Computed values

| compound | space group | functional | remark | result |
|---|---|---|---|---|
| Mg₂NiN₂ | C2/m, monoclinic | SevenNet-l3i5 (machine-learned potential) | - | unit cell volume (20 atoms) 246.0 Å³ |
| MnPt | Pmma, orthorhombic | r2SCAN-L | not the ground state | unit cell volume 61.01 Å³; number of formula units Z 2; volume per atom 15.25 Å³ |
| Ag₂Th₂N₂TeSe | R3m, rhombohedral | r2SCAN | - | volume of the conventional unit cell (hexagonal axes) 515.3 Å³; number of formula units Z 3 |
| Ti₂TlN | R3m, rhombohedral | MACE-MPA-0 (machine-learned potential) | - | cell volume V (hexagonal axes, 12 atoms) 179.3 Å³ |
| Sc₂GeSe | R3̄m, rhombohedral | vdW-DF3-opt1 | - | cell volume V (hexagonal axes) 241.8 Å³; number of formula units Z 3 |
| Li2Nb3O6 | P63/mcm | PBEsol | - | unit-cell volume (Z = 2) 230.1 Å³ |
| YPd₅Ga | P4/mmm, tetragonal | PET-OMAD-S (machine-learned potential) | - | unit cell volume 115.4 Å³; number of atoms in the cell 7; volume per atom 16.48 Å³ |
| C14H10Br4FeS9 | P-1 | rVV10 | - | unit-cell volume 1193 Å³; number of atoms in the cell 76 |
| Te | P4/mmm, tetragonal | PBE+D3(BJ) | - | unit cell volume (1 atom) 31.33 Å³ |
| NiCu | Pm3̄m, cubic | PBEsol | - | cell volume V (2 atoms) 21.69 Å³; volume per atom 10.84 Å³ |
| Sr₇PbTa₁₆O₄₈ | Cm, monoclinic | HSEsol | - | cell volume V (144 atoms) 1858 Å³; volume per atom 12.90 Å³ |
| GaTi8Nb8Sb7O48 | P1 | r2SCANh | - | volume of the conventional unit cell 881.3 Å³; number of formula units Z 1 |
| La2RuPd | Fm-3m | r2SCAN+SOC | - | unit cell volume (Z = 4) 374.8 Å³ |
| Hf₄PdCu | P4/mmm, tetragonal | SevenNet-0 (machine-learned potential) | - | cell volume (6 atoms) 115.7 Å³ |
| Al₄NSb₃ | I4̄2m, tetragonal | PBEsol | - | volume of the conventional unit cell (16 atoms) 363.0 Å³ |
| Ni3Zn3Ga2 | Pmmm | r2SCAN | - | cell volume 98.96 Å³; number of formula units Z 1; volume per atom 12.37 Å³ |
| SrO2 | C2/c | r2SCAN | - | unit cell volume 175.2 Å³; number of formula units Z 4 |
| BaThRu₂Si₂ | Pmma, orthorhombic | r2SCAN | - | unit cell volume 279.5 Å³; number of atoms in the cell 12 |
| Fr₂BaPbF₆ | R3, rhombohedral | r2SCAN+SOC | - | cell volume V (hexagonal axes, 30 atoms) 719.3 Å³ |
| CuTiO₂(TeO₃) | Pna2₁, orthorhombic | r2SCAN+rVV10 | - | unit-cell volume 374.4 Å³; number of formula units Z 4 |
| TaSn₃Se₈ | P3̄m1, trigonal | rev-vdW-DF2 | - | unit-cell volume 303.9 Å³; number of formula units Z 1 |
| C₁₄H₂₀CoN₁₈S₂ | P1̄, triclinic | r2SCAN+rVV10 | - | volume of the conventional unit cell (Z = 1) 566.5 Å³ |
| TiAuAl | P6₃/mmc, hexagonal | HSE06 | - | volume of the unit cell 97.22 Å³; number of atoms in the cell 6; volume per atom 16.20 Å³ |
| MgHgTe2 | P3m1 | r2SCAN | - | unit cell volume (4 atoms) 138.7 Å³; volume per atom 34.67 Å³ |
| InS | Fm-3m | PBEsol | - | cell volume 174.3 Å³; number of atoms in the cell 8; volume per atom 21.79 Å³ |
| ilmenite NiTiO₃ | R3̄, rhombohedral | PBE | - | cell volume V (hexagonal axes, Z = 6) 307.2 Å³; volume per atom 10.24 Å³ |
| ordered CdS₀.₇₅Se₀.₂₅ | Pmc2₁, orthorhombic | Stillinger-Weber (force field) | - | cell volume V (16 atoms) 408.3 Å³ |
| Ba4Bi3MnO12 | Im-3m | r2SCAN | - | conventional cell volume (Z = 2) 613.2 Å³ |
| Cs2K4IBr5 | Cmmm | r2SCAN+D4 | - | conventional cell volume 1025 Å³; number of formula units Z 2; volume per atom 42.72 Å³ |
| Ga₄AlPSb₄ | R3m, rhombohedral | PBEsol | - | volume of the conventional unit cell (hexagonal axes) 808.2 Å³; number of formula units Z 3; volume per atom 26.94 Å³ |
| MgBiS₂Br | C2/m, monoclinic | PET-MAD-S 1.6 (machine-learned potential) | - | unit cell volume 482.2 Å³; number of atoms in the cell 20 |
| Sr2PdAl | R3m | PBEsol | - | unit cell volume (hexagonal axes) 397.2 Å³; number of formula units Z 3 |